Simulation summary

Compound & Symmetry & Case & Theory & Remark & Result \\
\hline
NiSc$_2$P & Amm2, No. 38 & - & r2SCAN & - & shortest Ni–P bond length 2.36 angstrom; shortest Sc–Ni bond length 2.70 angstrom; shortest Sc–P bond length 2.71 angstrom \\
SnRh$_2$Ba & P6$_3$/mmc, No. 194 & - & r2SCAN & - & mean atomic volume 25.3 A^3/atom \\
Ru$_2$DySiC & Cmcm, No. 63 & - & r2SCAN & - & incompressibility 198 GPa \\
AlMnBa$_2$Te$_5$ & Cmc2$_1$, No. 36 & - & r²SCAN+rVV10 & - & Al quadrupolar coupling constant C$_Q$ (absolute value) 3.83 MHz; highest nuclear quadrupole resonance frequency of aluminum 1.06 MHz \\
ZrB2C & R-3m & - & LDA & - & density of states within about 0.4 eV of the Fermi energy 0.293 states/eV per atom; shear modulus (VRH average) 126.0 GPa; VRH-averaged elastic modulus E 319.0 GPa; C$_{11}$ 544.1 GPa; C$_{12}$ 148.8 GPa; C$_{13}$ 78.78 GPa \\
MgGeSb$_2$ & I$\bar{4}$2d, No. 122 & - & r²SCAN+rVV10 & - & effective mass of electrons 0.26 m₀ \\
In$_2$O$_3$-ZnO glass (38.9 mol% In$_2$O$_3$, balance ZnO) & - & - & r²SCAN+rVV10 & a learned potential made the glass & harmonic heat capacity at 500 K 0.460 kJ/(kg K); harmonic heat capacity at 600 K 0.471 kJ/(kg K) \\
Ca2Bi & I4/mmm & - & r²SCAN+rVV10 shifted to the HSE06 gap & - & long-wavelength limit of the optical refractive index n$_∞$ 3.35; ion-clamped dielectric constant 11.2; refractive index at 589 nm 3.43; Δn(λ → ∞) 0.260; Δn(589 nm) 1.152; photon energy at which the direct absorption coefficient reaches 1 μm⁻¹ 0.71 eV \\
trigonal Ag$_2$F(01$\bar{1}$1)/cubic ScPdSb(110) interface & - & - & r²SCAN+rVV10 & - & shortest film–substrate distance 1.96 angstrom; interface dipole barrier 0.67 eV \\
YSc2NiCu2Al3 & Amm2 & - & r2SCAN & - & electronic DOS at the Fermi energy 0.70 per eV per atom \\
hexagonal TaS$_2$(0001)/orthorhombic GaO$_2$H(100) interface & - & - & r²SCAN+rVV10 with HSE06 band edges & this method failed a lab check: a barrier's change between two metals on one substrate & n-type barrier height 2.93 eV; p-type barrier height 2.59 eV \\
La$_5$SiBi$_2$ & Pnma, No. 62 & - & r²SCAN+rVV10 & - & shortest La–Si bond length 3.00 angstrom; shortest La–Bi bond length 3.37 angstrom \\
PdSr$_3$Ba$_2$ & Immm, No. 71 & -0.8% biaxial strain in the (001) plane & r2SCAN & without LO-TO splitting & highest Γ-point phonon frequency 141 1/cm \\
magnesium titanium phosphate (MgTi$_4$(PO$_4$)$_6$) & R$\bar{3}$, No. 148 & - & r2SCAN & - & bandgap pressure coefficient α$_P$ 34.4 meV/GPa; calculated hydrostatic deformation potential of the gap (dE_g/dlnV) -3.69 eV; calculated dE_g^dir/d ln V -3.62 eV; bulk modulus −V(∂P/∂V) 107 GPa \\
Ir(001)/Ti-terminated PbTiO$_3$(100) interface & - & - & r²SCAN+rVV10 with HSE06 band edges & - & n-type barrier height 0.997 eV \\
hexagonal YSi$_2$(11$\bar{2}$0)/tetragonal Sr$_4$As$_2$O(001) interface & - & - & r²SCAN+rVV10 & this method failed a lab check: work of separation & work of separation W$_{sep}$ 0.708 J m⁻² \\